First-principles data

We ran HSE06 hybrid DFT on tetragonal V₂Co (space group I4/mcm, #140) and found that its cell volume V is 146.0 Å³ and its number of formula units Z is 4.
When monoclinic VCl₂·2H₂O (space group C2/m, #12) is calculated with r2SCAN+rVV10, the unit cell volume is 216.7 Å³ and the number of formula units Z is 2.
When triclinic Hg₃Cd₈FeTe₁₂ (space group P1, #1) is calculated with r2SCAN+rVV10, the volume of the conventional unit cell is 816.7 Å³ and the number of atoms in the cell is 24.
We ran GGA-PBEsol on cubic AuInCo₄Se₈ (space group F4̄3m, #216) and found that its volume of the unit cell is 1065 Å³ and its number of formula units Z is 4.
We ran r2SCAN meta-GGA on tetragonal Sc₄Hf₄BiAs₃ (space group I4mm, #107) and found that its unit-cell volume (24 atoms) is 501.9 Å³.
When Hf3Zr3In8 (space group Amm2) is calculated with GGA-PBEsol, the conventional cell volume is 640.7 Å³ and the number of formula units Z is 2.
We ran HSE06 hybrid DFT on monoclinic Sc₅AlN₆ (space group P2/m, #10) and found that its conventional cell volume is 129.9 Å³ and its number of formula units Z is 1.
When α-oxygen (O) is calculated with rVV10, the unit cell volume is 69.16 Å³ and the number of atoms in the cell is 4.
We ran MACE-MPA-0 (machine-learned potential) on orthorhombic Ba₂GeSi (space group Amm2, #38) and found that its unit-cell volume is 260.7 Å³, its number of formula units Z is 2 and its volume per atom is 32.59 Å³.
When Ta4Ru (space group I4/m) is calculated with r2SCAN meta-GGA, the cell volume V is 170.2 Å³, the number of atoms in the cell is 10 and the volume per atom is 17.02 Å³.
We ran r2SCAN+U on monoclinic MnHAsO₃ (space group P2₁, #4) and found that its conventional cell volume is 165.1 Å³, its number of formula units Z is 2 and its volume per atom is 13.76 Å³.
We ran GGA-PBEsol on tetragonal AgAl₃ (space group I4/mmm, #139) and found that its cell volume is 131.5 Å³ and its number of formula units Z is 2.
When Ge2SSe (space group Pm) is calculated with rVV10, the unit cell volume is 378.8 Å³ and the number of formula units Z is 4.
We ran GGA-PBEsol on GeSi2 (space group P2/m) and found that its unit-cell volume is 250.3 Å³ and its number of formula units Z is 4.
When cubic HfRh₃B (space group Pm3̄m, #221) is calculated with GGA-PBEsol, the cell volume V is 67.80 Å³, the number of atoms in the cell is 5 and the volume per atom is 13.56 Å³.
We ran GGA-PBEsol on tetragonal HoAgS₂ (space group I4₁/amd, #141) and found that its volume of the unit cell is 327.5 Å³ and its number of formula units Z is 4.
We ran r2SCAN+rVV10 on rhombohedral YOCl and found that its unit-cell volume (hexagonal axes, Z = 6) is 344.6 Å³.
When hexagonal Zr₂Al₃C₄ (space group P6₃/mmc, #194) is calculated with GGA-PBE, the cell volume (Z = 2) is 217.6 Å³.
We ran r2SCAN+rVV10 on MgIn2S4 (space group Imma) and found that its volume of the conventional unit cell is 616.6 Å³ and its number of atoms in the cell is 28.
We ran GGA-PBEsol on monoclinic Li₂TaNbO₆ (space group C2, #5) and found that its conventional cell volume is 238.2 Å³, its number of atoms in the cell is 20 and its volume per atom is 11.91 Å³.
When cubic Mg₃As₂ (space group Pn3̄m, #224) is calculated with GGA-PBEsol, the cell volume V is 233.9 Å³ and the number of atoms in the cell is 10.
We ran SevenNet-l3i5 (machine-learned potential) on orthorhombic Pt₃NiSi₄ (space group Pmc2₁, #26) and found that its conventional cell volume (16 atoms) is 233.5 Å³.
When Cd4BeSeTe4 (space group I-4m2) is calculated with GGA-PBEsol, the unit cell volume is 605.8 Å³ and the number of formula units Z is 2.
We ran MACE-MPA-0 (machine-learned potential) on orthorhombic AlB₂N₃ (space group Cmc2₁, #36) and found that its unit cell volume (Z = 4) is 176.7 Å³.